DFT-r2SCAN gives AlGa2Rh [Cmcm, #63] a V/N of 15.1 Å³ per atom.

DFT-r2SCAN gives Sn13Ir4Sr3 [Pm-3n, #223] an average Bader charge of Sr of 1.37 e, an average Bader charge of Ir of -1.38 e and an average Bader charge of Sn of 0.11 e.

HSE06+D3 gives SrPH [R3m, #160] a ΔHf of -0.90 eV/atom.

DFT-r2SCAN predicts that Cu3SiSe2S2 [C2, #5] has a real permittivity ε′ at 633 nm of 4.4 and an imaginary permittivity ε″ at 633 nm of 0.52.

r2SCAN+rVV10 gives C5H9N9O2S [P-1, #2] a valence-band separation Ev1 − Ev2 of 0.04 eV.

r2SCAN+U+rVV10 gives CoPt(NH3)4(C2O4)2·4H2O [I222] a magnitude of the spin contribution to the cobalt magnetic moment in the presence of SOC of 2.60 Bohr magnetons and a total spin moment (SOC included) of 3.00 μB per formula unit.

DFT-PBEsol predicts that Ir3VTi4 [I4/mmm, #139] has a V/N of 14.4 Å³ per atom.

DFT-r2SCAN predicts that Pt2PdCa8 [Cm, #8] has a Drude plasma energy ħΩ_p of 2.38 eV, a root-mean-square Fermi velocity of 3.98 ×10⁵ m/s, a ρλ of 36.2 ×10⁻¹⁶ Ω m², an ωp,min of 2.13 eV, a maximum plasma frequency of 2.63 eV and a ρλ along the most favorable axis of 28.4 ×10⁻¹⁶ Ω m².

r2SCAN+rVV10 gives CeTlNaCl6 [P-31c, #163] an electric field gradient (EFG) Vzz at sodium nuclei of 0.082 ×10²¹ V/m², a ηQ(Na) of 0.00, an unsigned quadrupole coupling constant (QCC) of Na of 0.207 MHz, a highest ν_NQR(Na) of 0.103 MHz, an electric field gradient (EFG) Vzz at thallium nuclei of 1.16 ×10²¹ V/m² and a ηQ(Tl) of 0.00.

r2SCAN+rVV10 predicts that PaCe2Rb2Se6 [C2/m, #12] has a number of electrons in occupied 4p states per Rb atom of 6.0, an occupied Rb 4p band center relative to the valence band maximum of -11.84 eV, a number of electrons in occupied 5d states per Ce atom of 1.7, a number of electrons in occupied 4f states per Ce atom of 1.2, an occupied Ce 4f band center relative to the valence band maximum of -0.46 eV and a number of electrons in occupied 6d states per Pa atom of 2.4.

DFT-r2SCAN predicts that ordered CaGa0.5Al0.5 [Cmcm, #63] has an unsigned quadrupole coupling constant (QCC) of Ga of 22.0 MHz, a highest ν_NQR(Ga) of 11.4 MHz, an electric field gradient (EFG) Vzz at aluminum nuclei of -0.81 ×10²¹ V/m², a ηQ(Al) of 0.74, an unsigned quadrupole coupling constant (QCC) of Al of 2.88 MHz and a highest ν_NQR(Al) of 0.796 MHz.

SCAN+rVV10 predicts that PdBe2O4 [Cmmm, #65] has a V/N of 8.4 Å³ per atom.